DFT results

r2SCAN run on Ge4 Ni3 (space group #12), (100) face, top layer Ge, then Ni finished: work function Φ = 4.51 eV
HSE06 run on L12 PtNi3 (space group #221), (311) face, film thickness 4.3 Å (remark: doubtful) finished: work function Φ = 4.56 eV
r2SCAN run on CaPd3P (space group Aea2), (011) surface, ending in Pd over 2 Pd, Pd and PdP finished: work function Φ = 4.40 eV
r²SCAN+rVV10 run on Bi1 Pt1 Se1 (space group #198), (210) face finished: work function Φ = 4.51 eV
r2SCAN run on Ag2NiCr3Se8 (space group R-3m), (10-11) surface, ending in Cr over Ag finished: work function Φ = 3.69 eV
r2SCAN run on O2 Sb1 Y2 (space group #139), (101) face finished: work function Φ = 4.09 eV
HISS run on Cu4 Mn1 Sc5 (space group #123), (110) face, film thickness 6.7 Å finished: work function Φ = 3.42 eV
r2SCAN run on Chevrel phase CaMo6S8, (11-20) face, top layer S, then S finished: work function Φ = 5.28 eV
r²SCAN+SOC run on V4W5 (space group C2/m), (010) surface, 8.6 Å film finished: work function Φ = 4.84 eV
LDA run on Mo1 Re1 S4, freestanding sheet finished: work function Φ = 4.71 eV
r2SCAN run on B4 Ir1 Ru4 Y2 (space group #69), (111) face, top layer Y, then B finished: work function Φ = 3.30 eV
r2SCAN run on AlB2-type HoB2, (0001) face, top layer half a layer of Ho, then 2 B finished: work function Φ = 3.11 eV